Task: estimate the HSE06+BSE result for rhombohedral ZrLa2CaO6 (No. 148) (remark: doubtful).
Answer: binding energy of the lowest direct exciton 0.703 eV, energy of the lowest bright exciton 5.394 eV and refractive index at 589 nm with excitons 2.128

Task: estimate the HSE06+BSE result for monoclinic ZrSiN2O (No. 9).
Answer: binding energy of the lowest direct exciton 0.869 eV, energy of the lowest bright exciton 3.917 eV and refractive index at 589 nm with excitons 2.159

Task: estimate the HSE06+BSE result for triclinic C4H20B4Cl2N2O6 (No. 2) (at a pressure of 0.5 GPa).
Answer: binding energy of the lowest direct exciton 2.385 eV, energy of the lowest bright exciton 3.642 eV and refractive index at 589 nm with excitons 1.687

Q: What does HSE06+BSE give for trigonal CdScTlF6 (No. 149)?
A: The binding energy of the lowest direct exciton is 1.344 eV and the refractive index at 589 nm with excitons is 1.715.

Task: estimate the HSE06+BSE result for tetragonal Mg2K3F7 (No. 139) (-1% (001) biaxial strain).
Answer: binding energy of the lowest direct exciton 2.006 eV, energy of the lowest bright exciton 7.330 eV and refractive index at 589 nm with excitons 1.469

Task: estimate the HSE06+BSE result for SiO2 (Cc) (+0.8% biaxial strain in the (010) plane).
Answer: binding energy of the lowest direct exciton 1.312 eV and refractive index at 589 nm with excitons 1.534
As measured, unstrained SiO2 (tridymite, Cc) has a refractive index of 1.47 (at 589 nm, average over directions). As measured, unstrained SiO2 (α-quartz, P3121) has an exciton binding energy of 0.6 eV (single crystal, approximate, absorption edge minus first exciton peak).

Q: What does HSE06+BSE give for RaP2O6 (P-31m)?
A: The binding energy of the lowest direct exciton is 0.586 eV and the refractive index at 589 nm with excitons is 1.843.

Q: What does HSE06+BSE give for TiO2 (P3221)?
A: The binding energy of the lowest direct exciton is 1.207 eV, the energy of the lowest bright exciton is 3.937 eV and the refractive index at 589 nm with excitons is 2.047.
In the lab, TiO2 (phase not stated) shows a refractive index of 2.555 (single crystal, at 690.7 nm, 298 K). In the lab, TiO2 (rutile, P42/mnm) shows an exciton binding energy of 4 meV (1.6 K, approximate, 1s exciton peak below main edge, wavelength-modulated optical absorption).

Task: estimate the HSE06+BSE result for smithsonite (zinc carbonate) (at a pressure of 6 GPa).
Answer: binding energy of the lowest direct exciton 1.609 eV, energy of the lowest bright exciton 6.072 eV and refractive index at 589 nm with excitons 1.847
When ZnCO3 (R-3c) at ambient pressure is measured, the refractive index is 1.7.

Q: What does HSE06+BSE give for anticotunnite lithia (ε_[001] = +0.75%, uniaxial)?
A: The binding energy of the lowest direct exciton is 0.945 eV, the energy of the lowest bright exciton is 6.527 eV and the refractive index at 589 nm with excitons is 1.809.
Experimentally, unstrained Li2O (antifluorite (C1), Fm-3m) has a refractive index of 1.644 (at 589 nm).

Task: estimate the HSE06+BSE result for monoclinic HfO2 (hafnia) (No. 12).
Answer: binding energy of the lowest direct exciton 1.023 eV, energy of the lowest bright exciton 5.545 eV and refractive index at 589 nm with excitons 1.992
Experimentally, HfO2 (phase not stated) has a refractive index of 1.95 (infrared).

Task: estimate the G0W0+BSE result for cubic AlRbCs2F6 (No. 225).
Answer: binding energy of the lowest direct exciton 1.282 eV and refractive index at 589 nm with excitons 1.490

Q: What does HSE06+BSE give for MgHfF6 (P-31c)?
A: The binding energy of the lowest direct exciton is 3.485 eV, the energy of the lowest bright exciton is 7.374 eV, the onset of strong absorption (10 per μm) is 7.505 eV, the reflectance at 589 nm is 4.188 % and the refractive index at 589 nm is 1.515.

Q: What does HSE06+BSE give for rhombohedral BaSiF6 (barium fluorosilicate) (No. 166)?
A: The binding energy of the lowest direct exciton is 1.664 eV and the refractive index at 589 nm with excitons is 1.520.

Task: estimate the G0W0+BSE result for InNbO4 (P2/c) (+1.5% uniaxial strain along [010], other dimensions held).
Answer: binding energy of the lowest direct exciton 0.524 eV, energy of the lowest bright exciton 4.804 eV, onset of strong absorption (10 per μm) 4.726 eV, reflectance at 589 nm 15.22 % and refractive index at 589 nm 2.279

Q: What does HSE06+BSE give for trigonal BiMgRbCl6 (No. 149) (at a pressure of 3 GPa)?
A: The binding energy of the lowest direct exciton is 0.941 eV, the energy of the lowest bright exciton is 4.045 eV, the onset of strong absorption (10 per μm) is 3.902 eV, the reflectance at 589 nm is 11.89 % and the refractive index at 589 nm is 2.052.

Task: estimate the HSE06+BSE result for tetragonal Sr2AlNbO6 (strontium aluminum niobate) (No. 123) (P4/mmm ordering, 67% unlike pairs).
Answer: binding energy of the lowest direct exciton 0.515 eV and refractive index at 589 nm with excitons 2.156

Q: What does HSE06+BSE give for orthorhombic CuC2N3 (copper(I) dicyanamide) (No. 63)?
A: The binding energy of the lowest direct exciton is 0.775 eV, the energy of the lowest bright exciton is 3.301 eV and the refractive index at 589 nm with excitons is 2.264.

Q: What does HSE06+BSE give for Cs2HfF4Br2 (C2/m) (+3% biaxial strain in the (001) plane)?
A: The binding energy of the lowest direct exciton is 1.979 eV, the energy of the lowest bright exciton is 4.609 eV and the refractive index at 589 nm with excitons is 1.706.

Q: What does HSE06+BSE give for rhombohedral InAsO3 (No. 160)?
A: The binding energy of the lowest direct exciton is 0.480 eV and the refractive index at 589 nm with excitons is 2.037.

Q: What does HSE06+BSE give for rhombohedral LaFCl2 (No. 160) (at a pressure of 8 GPa) (remark: doubtful)?
A: The binding energy of the lowest direct exciton is 0.932 eV, the energy of the lowest bright exciton is 4.907 eV and the refractive index at 589 nm with excitons is 2.015.